Calculated properties

With r2SCAN+rVV10 shifted to the HSE06 gap, we obtain for C7H6N2 [P2_1] a long-wavelength refractive index of 1.86, a high-frequency dielectric constant of 3.44, an index of refraction at 589 nm of 1.92, a double refraction at long wavelengths of 0.455, a birefringence Δn at 589 nm of 0.517 and a V-number of 18.

With r2SCAN shifted to the HSE06 gap, we obtain for KGdP4O12 [C2/c] a long-wavelength refractive index of 1.58, a high-frequency dielectric constant of 2.49, an index of refraction at 589 nm of 1.59, a double refraction at long wavelengths of 0.025, a birefringence Δn at 589 nm of 0.026 and a V-number of 94.

With r2SCAN shifted to the HSE06 gap, we obtain for NdAlO3 perovskite [R-3c] a long-wavelength refractive index of 1.99, a high-frequency dielectric constant of 3.96, an index of refraction at 589 nm of 2.02, a double refraction at long wavelengths of 0.029, a birefringence Δn at 589 nm of 0.030 and a V-number of 51.

With r2SCAN shifted to the HSE06 gap, we obtain for AcNpTiO6 [P312] a long-wavelength refractive index of 2.06, a high-frequency dielectric constant of 4.24, an index of refraction at 589 nm of 2.13, a double refraction at long wavelengths of 0.194, a birefringence Δn at 589 nm of 0.248 and a V-number of 15.

With r2SCAN+rVV10 shifted to the HSE06 gap, we obtain for MgBr2·9H2O [C2/c] a long-wavelength refractive index of 1.54, a high-frequency dielectric constant of 2.38, an index of refraction at 589 nm of 1.56, a double refraction at long wavelengths of 0.033, a birefringence Δn at 589 nm of 0.034 and a V-number of 50.

With r2SCAN+rVV10 shifted to the HSE06 gap, we obtain for K3PaS8 [I-42m] a long-wavelength refractive index of 2.16, a high-frequency dielectric constant of 4.67, an index of refraction at 589 nm of 2.32, a double refraction at long wavelengths of 0.228, a birefringence Δn at 589 nm of 0.246 and a direct absorption edge (α = 1 μm⁻¹) of 2.75 eV.

With r2SCAN shifted to the HSE06 gap, we obtain for Li3Ca2US6 [C2/m] a long-wavelength refractive index of 2.22, a high-frequency dielectric constant of 4.92, an index of refraction at 589 nm of 2.32, a double refraction at long wavelengths of 0.032, a birefringence Δn at 589 nm of 0.035 and a V-number of 15.

With r2SCAN shifted to the HSE06 gap, we obtain for Sr3TaN3 [P6_3/m] a long-wavelength refractive index of 2.68, a high-frequency dielectric constant of 7.19, a double refraction at long wavelengths of 0.879, a birefringence Δn at 589 nm of 1.188 and a direct absorption edge (α = 1 μm⁻¹) of 1.52 eV.

With r2SCAN shifted to the HSE06 gap, we obtain for Ag2(HF)2(HF2)F2 [C2/c] a long-wavelength refractive index of 2.20, a high-frequency dielectric constant of 4.86, an index of refraction at 589 nm of 1.25, a double refraction at long wavelengths of 1.367, a birefringence Δn at 589 nm of 0.905 and a direct absorption edge (α = 1 μm⁻¹) of 0.79 eV.

With r2SCAN+U shifted to the HSE06 gap, we obtain for YFeO3 [C2/m] a long-wavelength refractive index of 2.05, a high-frequency dielectric constant of 4.21, an index of refraction at 589 nm of 2.12, a double refraction at long wavelengths of 0.036, a birefringence Δn at 589 nm of 0.051 and a V-number of 20. In experiments on YFeO3 (Pnma), the size of the birefringence is 0.034 (single crystal, n_a - n_b, light along c, wavelengths 1100-1800 nm; later compensator data somewhat smaller, polarization rotation spectrum).

Calculations on Ag3MgF7 [C2/m] with r2SCAN shifted to the HSE06 gap yield a long-wavelength refractive index of 2.13, a high-frequency dielectric constant of 4.52, an index of refraction at 589 nm of 1.64, a double refraction at long wavelengths of 0.383, a birefringence Δn at 589 nm of 2.230 and a direct absorption edge (α = 1 μm⁻¹) of 1.61 eV.

Calculations on CsNpOsO6 [Imma] with r2SCAN shifted to the HSE06 gap yield a long-wavelength refractive index of 2.76, a high-frequency dielectric constant of 7.60, an index of refraction at 589 nm of 3.23, a double refraction at long wavelengths of 0.835, a birefringence Δn at 589 nm of 1.182 and a direct absorption edge (α = 1 μm⁻¹) of 1.59 eV.